Computed values

DFT-PBEsol run on MnP-type PtGe (Pnma) finished: cell volume V (Z = 4) = 129.4 Å³
DFT-r2SCAN run on Ti₂NiGe₂ (I4̄2d, #122) finished: unit-cell volume (20 atoms) = 324.8 Å³, volume per atom = 16.24 Å³
GFN1-xTB (tight binding) run on SnSi3 (P3m1) finished: conventional cell volume (4 atoms) = 96.49 Å³, volume per atom = 24.12 Å³
DFT-PBE run on Cd₃HgSe₄ (Pm, #6) finished: volume of the conventional unit cell (8 atoms) = 240.8 Å³, volume per atom = 30.10 Å³
DFT-r2SCAN run on Fe₇GaAl₄ (P4/mmm, #123) finished: conventional cell volume = 148.9 Å³, number of formula units Z = 1
DFT-r2SCAN run on Ca₃Ni₂Pd₇ (R3̄m, #166) finished: unit-cell volume (hexagonal axes) = 633.6 Å³, number of formula units Z = 3
DFT-PBEsol run on Cu2AlGaO4 (P-3m1) finished: cell volume V = 83.46 Å³, number of formula units Z = 1
DFT-r2SCAN run on CaGa₃N₃ (P3m1, #156) finished: conventional cell volume = 88.90 Å³, number of atoms in the cell = 7
r2SCAN+rVV10+SOC run on ZrTaN₃ (Pnma, #62) finished: volume of the conventional unit cell = 213.0 Å³, number of formula units Z = 4
SevenNet-0 (machine-learned potential) run on SnSO₃ (P2₁/m, #11) finished: unit cell volume = 164.1 Å³, number of atoms in the cell = 10, volume per atom = 16.41 Å³
r2SCAN+rVV10 run on BaAsS₃ (C2/m, #12) finished: cell volume (20 atoms) = 522.2 Å³
DFT-r2SCAN run on LuMnRu (Imma, #74) finished: volume of the unit cell (12 atoms) = 206.4 Å³
DFT-HSE06 run on Pd₂S (P6₃/mmc, #194) finished: unit-cell volume = 93.98 Å³, number of atoms in the cell = 6
DFT-PBEsol run on CuAl₅ (P4/mmm, #123) finished: unit cell volume (Z = 1) = 91.33 Å³
DFT-r2SCAN run on Cs₂ThI₃Cl₃ (R3, #146) finished: cell volume (hexagonal axes, Z = 3) = 1226 Å³
r2SCAN+rVV10 run on CdGe₂ZnO₄ (Imm2, #44) finished: unit cell volume = 218.3 Å³, number of atoms in the cell = 16
DFT-PBE run on ScGaO3 (C2/m) finished: cell volume V = 243.7 Å³, number of formula units Z = 4
DFT-PBE run on ZnAs (Pbca) finished: volume of the conventional unit cell (Z = 8) = 321.4 Å³
rev-vdW-DF2 run on PbSiCSn (R3m, #160) finished: unit cell volume (hexagonal axes) = 503.7 Å³, number of atoms in the cell = 24
DFT-PBEsol run on SnMoS4 (I41md) finished: cell volume = 507.0 Å³, number of atoms in the cell = 24
DFT-PBE run on Fe₅CoNi₄ (C2/m, #12) finished: unit cell volume = 226.0 Å³, number of atoms in the cell = 20, volume per atom = 11.30 Å³
r2SCAN+rVV10 run on SiTe2 (R3) finished: unit cell volume (hexagonal axes) = 989.0 Å³, number of formula units Z = 9
DFT-PBE run on Ac3Ga (Cmcm) finished: unit cell volume (16 atoms) = 612.3 Å³
DFT-PBE run on InGaSe2 (I222) finished: unit cell volume = 430.3 Å³, number of formula units Z = 4